| compound | space group | theory | result |
|---|---|---|---|
| SrAu₃Ga | I4mm, tetragonal | DFT (r2SCAN) | E above hull 17 meV per atom; energy of cohesion 3.58 eV atom⁻¹; density of states at the Fermi level 0.41 per eV per atom; bare electronic specific heat coefficient γ 4.85 mJ/(mol K²); mass density 11.15 g/cm³; ΔH_f (incl. SOC) -0.597 eV atom⁻¹ |
| LaYCu₁₀ | Pmmm, orthorhombic | DFT (r2SCAN) | E above hull 0.0 meV per atom; energy of cohesion 4.08 eV atom⁻¹; density of states at the Fermi level 0.52 per eV per atom; bare electronic specific heat coefficient γ 14.9 mJ/(mol K²); mass density 7.95 g/cm³ |
| CaAu₂Zn | Pnma, orthorhombic | DFT (r2SCAN) | E above hull 0.0 meV per atom; energy of cohesion 3.24 eV atom⁻¹; density of states at the Fermi level 0.36 per eV per atom; bare electronic specific heat coefficient γ 3.40 mJ/(mol K²); mass density 10.25 g/cm³; ΔH_f (incl. SOC) -0.646 eV atom⁻¹ |
| K₄NaHg₃F₁₂ | Im-3m, cubic | DFT (r2SCAN) | E above hull 36 meV per atom; energy of cohesion 3.05 eV atom⁻¹; density of states at the Fermi level 0.26 per eV per atom; bare electronic specific heat coefficient γ 12.2 mJ/(mol K²); mass density 4.78 g/cm³; ΔH_f (incl. SOC) -2.226 eV atom⁻¹ |
| CoTaTe5 | Cmcm | r²SCAN+rVV10 | E above hull 25 meV per atom; energy of cohesion 3.95 eV atom⁻¹; density of states at the Fermi level 0.40 per eV per atom; bare electronic specific heat coefficient γ 6.58 mJ/(mol K²); mass density 8.01 g/cm³; ΔH_f (incl. SOC) -0.255 eV atom⁻¹ |
| MgNiAu₂ | I-4m2, tetragonal | DFT (r2SCAN) | E above hull 88 meV per atom; energy of cohesion 3.57 eV atom⁻¹; density of states at the Fermi level 0.34 per eV per atom; bare electronic specific heat coefficient γ 3.24 mJ/(mol K²); mass density 12.87 g/cm³; ΔH_f (incl. SOC) -0.287 eV atom⁻¹ |
| Ni₅RhPt₄ | P4/mmm, tetragonal | DFT (r2SCAN) | E above hull 14 meV per atom; energy of cohesion 5.24 eV atom⁻¹; density of states at the Fermi level 0.96 per eV per atom; bare electronic specific heat coefficient γ 22.6 mJ/(mol K²); mass density 15.04 g/cm³; ΔH_f (incl. SOC) -0.090 eV atom⁻¹ |
| ErNi₂P₂ | I4/mmm, tetragonal | DFT (r2SCAN) | E above hull 0.0 meV per atom; density of states at the Fermi level 0.29 per eV per atom; bare electronic specific heat coefficient γ 3.35 mJ/(mol K²); mass density 8.43 g/cm³ |
| Y₇BiSe₅ | Cmcm, orthorhombic | r²SCAN+rVV10 | E above hull 1 meV per atom; energy of cohesion 5.33 eV atom⁻¹; density of states at the Fermi level 0.50 per eV per atom; bare electronic specific heat coefficient γ 15.3 mJ/(mol K²); mass density 6.19 g/cm³; ΔH_f (incl. SOC) -1.745 eV atom⁻¹ |
| Mn2VTe4 | C2/m | DFT (r2SCAN) | E above hull 49 meV per atom; energy of cohesion 3.42 eV atom⁻¹; density of states at the Fermi level 0.38 per eV per atom; bare electronic specific heat coefficient γ 6.30 mJ/(mol K²); mass density 6.25 g/cm³; ΔH_f (incl. SOC) -0.525 eV atom⁻¹ |
| Ag₄Zn₂Al | Cmmm, orthorhombic | DFT (r2SCAN) | E above hull 66 meV per atom; energy of cohesion 2.56 eV atom⁻¹; density of states at the Fermi level 0.30 per eV per atom; bare electronic specific heat coefficient γ 5.04 mJ/(mol K²); mass density 8.24 g/cm³ |
| Sc₂TiAlO | P4/mmm, tetragonal | DFT (r2SCAN) | E above hull 78 meV per atom; energy of cohesion 5.30 eV atom⁻¹; density of states at the Fermi level 0.29 per eV per atom; bare electronic specific heat coefficient γ 3.40 mJ/(mol K²); mass density 3.78 g/cm³ |